Calculations on La2NiZn3Ge4 [P-4m2, no. 115] with r²SCAN yield a plasma frequency ω_p of 4.27 eV, an rms band velocity at the Fermi level of 6.31 ×10⁵ m/s, an electrical resistivity times electron MFP of 19.3 ×10⁻¹⁶ Ω m², a plasma frequency along the direction where it is lowest of 2.31 eV, a maximum plasma energy ħω_p of 4.96 eV and a best-axis ρλ of 15.0 ×10⁻¹⁶ Ω m².

With r²SCAN, we obtain for Ca2CuRh3O8 [Cm, no. 8] (temperature: 600 K) an a-axis lattice thermal conductivity of a single 100 nm grain of 3.6 W m⁻¹ K⁻¹, a κ_L along b in a single 100 nm grain of 4.2 W m⁻¹ K⁻¹ and a c-axis κ_ph within one 100 nm crystallite of 2.9 W m⁻¹ K⁻¹.

With r²SCAN, we obtain for hcp Ru [P63/mmc] (-1% uniaxial strain along [1-100]) (remark: doubtful: the k-mesh, or the interpolation on it, may be too coarse) a softest optical mode frequency at q = 0 (negative if unstable) of 195.8 cm^-1.

With r²SCAN, we obtain for AgPdF6 [P-1, no. 2] a shortest Pd–F distance of 1.91 Å and a shortest Ag–F distance of 2.11 Å.

With r²SCAN+DMFT at 600 K with a fixed double counting, we obtain for MoCrB4 [R-3m, no. 166] (double counting: fixed, bands: r2scan, kelvin: 600) a magnetic-ion PDOS normalized to the total DOS at the poorer DMFT gap edge (0 when the gap is absent or determined by a wide band) of 0.00 %.

Calculations on the hexagonal Na3Sb(0001)/rhombohedral MgTiO3(0001) interface with r²SCAN+rVV10 yield a work of separation (WoS) of 1.51 J/m², a d_min (film–substrate) of 2.35 Å and a potential step due to the interface dipole of -0.0924 eV.

Calculations on Cd5SeS4 [R3m, no. 160] with r²SCAN+rVV10 yield a D_calc of 4.98 g/cm³, an energy relative to competing phases of 7 meV/atom and an E_coh of 2.93 eV/atom.

Calculations on the hexagonal Ta2GaC(0001)/orthorhombic Sr2Ge(100) interface with r²SCAN+rVV10 yield a d_min (film–substrate) of 2.63 Å and a potential step due to the interface dipole of 3.03 eV.

With vdW-DF2, we obtain for AgCu5P [P4/mmm, no. 123] a density of states within about 0.2 eV of the Fermi energy of 0.349 states/eV per atom.

With HSE, we obtain for the Ca–Lu complex (CaHf–LuHf) in monoclinic HfO2 (remark: shallow levels aren't counted) a q_min (most negative stable charge) of -3 e.

With HSE, we obtain for a substitutional Sr impurity at the K site (SrK) (next to 4 F and 2 H) in K2HF [P4/mmm, no. 123] (1 out of 16) (remark: doubtful: it includes the strain energy of another functional's geometry) a substitution energy E_sub of 1.1 eV.

With r²SCAN with HSE06 band edges, we obtain for a substitutional Al impurity at the Mg site (AlMg) in MgCN2 [R-3m, no. 166] a zero-phonon line (ZPL) for hole capture at q = 0 of 3.45 eV, a Franck-Condon shift d_FC for capture of a hole by a center of charge 0 of 2.19 eV, a ⟨ħω⟩ (h⁺ capture, initial q = 0) of 103 meV, a lower bound on the electron–phonon coupling strength (Huang–Rhys S) for hole capture at defect charge 0 of 21.2, a classical activation energy for non-radiative capture of a hole by the defect with charge 0 of 0.18 eV and a luminescence band maximum for radiative capture of a hole by the defect with charge 0 of 1.27 eV.

Calculations on a substitutional Au impurity at the Al site (AuAl) in w-AlN with r²SCAN with HSE06 band edges yield a zero-phonon line (ZPL) for hole capture at q = -2 of 2.99 eV, a Franck-Condon shift d_FC for capture of a hole by a center of charge -2 of 0.55 eV, a ⟨ħω⟩ (h⁺ capture, initial q = -2) of 70 meV, a classical activation energy for non-radiative capture of a hole by the defect with charge -2 of 2.70 eV, a luminescence band maximum for radiative capture of a hole by the defect with charge -2 of 2.44 eV and an emission linewidth at 300 K for hole capture by the -2 charge state of 0.49 eV.

With r²SCAN+U+rVV10, we obtain for Ag2CuPdCl6 [P1, no. 1] a highest spin moment in any atom-centred sphere of 0.50 μB.

With r²SCAN, we obtain for Hf2TiNi3PdAs4 [Pm, no. 6] a Hf 5d orbital occupancy per atom of 3.1, a centre of gravity of the occupied Hf 5d states with respect to the Fermi energy of -3.28 eV, a Ti 3d orbital occupancy per atom of 3.0, a centre of gravity of the occupied Ti 3d states with respect to the Fermi energy of -2.36 eV, a Ni 3d orbital occupancy per atom of 8.9 and a centre of gravity of the occupied Ni 3d states with respect to the Fermi energy of -2.25 eV.

Calculations on CaFeO2Cl [C2/m, no. 12] (temperature: 600 K) with r²SCAN+U yield a heat-carrier mean free path (median) of 8.9 nm, a median heat-carrier speed of 2.9 km s⁻¹ and a κ-weighted median phonon relaxation time of 2.8 ps.

With r²SCAN, we obtain for LaMg3In4 [P4/mmm, no. 123] a DOS at E_F of 0.33 per eV per atom.

With r²SCAN, we obtain for HfZr4C5 [I4/mmm, no. 139] a Drude plasma energy of 3.2 eV, an RMS Fermi speed of 0.62 ×10⁶ m/s, an ω_log of 40 meV, a ħω̄_2 of 50 meV, a λ⟨(ħω)²⟩ of 480 meV² and a λ-weighted median phonon energy of 54 meV.

Calculations on the (110) facet of CoPtZn2 [Fm-3m, no. 225] (8.3 Å thick) with HSE (remark: doubtful: it includes the strain energy of another functional's geometry) yield an E_surf of -0.1 J/m².

Calculations on the cubic BaF2(111)/rhombohedral SnSb2Te4(0001) interface with r²SCAN+rVV10 yield a work of separation (WoS) of 0.301 J/m², a d_min (film–substrate) of 3.49 Å and a potential step due to the interface dipole of 0.00194 eV.

With r²SCAN+rVV10, we obtain for Fm-3m NdSe(100) on P-1 HfZrO4(101) [baddeleyite (-101)] (remark: this method failed a lab check: work of separation) a work of separation (WoS) of 1.14 J/m².

With r²SCAN, we obtain for Sc4NbRh5 [P4/mmm, no. 123] a Sc 3d orbital occupancy per atom of 1.8, a centre of gravity of the occupied Sc 3d states with respect to the Fermi energy of -2.76 eV, a Nb 4d orbital occupancy per atom of 4.1, a centre of gravity of the occupied Nb 4d states with respect to the Fermi energy of -2.90 eV, a Rh 4d orbital occupancy per atom of 8.4 and a centre of gravity of the occupied Rh 4d states with respect to the Fermi energy of -3.04 eV.

With r²SCAN, we obtain for YAg2Ga2 [P4/nmm, no. 129] an absorptive part of the interband relative permittivity at 3 eV of 11 and an absorptive part of the interband relative permittivity at 5 eV of 5.9.

Calculations on Ge4AsP3 [I4mm] with LDA yield a density of states within about 0.4 eV of the Fermi energy of 0.233 states/eV per atom and a mixing energy relative to GeP and GeAs in the I4mm structure of 10.2 meV/atom.

Calculations on SrRuTeO6 [P312, no. 149] with HSE yield a calculated E_g of 2.0 eV.

With r²SCAN with HSE06 band edges, we obtain for a substitutional N impurity at the O site (NO) in GeSiO4 [P3_121, no. 152] (Wyck. 6c, x/a = 0.13, y/b = 0.72, z/c = 0.79) an emission linewidth at 300 K for hole capture by the -1 charge state of 0.78 eV.

With r²SCAN with HSE06 band edges, we obtain for a substitutional La impurity at the Y site (LaY) in Y2S3 [Pnma, no. 62] (4c position, (x, y, z) = (0.19, 0.25, 0.5), growth chemical potentials minimizing the defect's E_form) (remark: further charges may be stable) a defect formation energy at the valence band maximum (q = 0) of 0.39 eV.

Calculations on Ba2NF [Fd-3m, no. 227] with r²SCAN yield a shear elastic modulus of 27.5 GPa, an E-modulus of 70.4 GPa, a Poisson coefficient of 0.28, a D_calc of 5.58 g/cm³, a bulk modulus under hydrostatic loading of 53.4 GPa and a universal anisotropy of 0.09.

Calculations on Sr2Co4GaSi3 [P4mm] with r²SCAN yield a bulk modulus of 79 GPa.

With HSE, we obtain for RbKWS4 [P2_1/m, no. 11] a calculated minimum direct band gap of 2.84 eV, a calculated band-gap energy (incl. SOC) of 2.81 eV and a calculated direct band gap with SOC of 2.83 eV.

With HSE, we obtain for CdCN2 [P6_3/mmc, no. 194] a calculated E_g of 3.5 eV.

With r²SCAN+rVV10, we obtain for RbAgSnTe3 [P2_1/m, no. 11] a DOS at E_F of 0.093 per eV per atom.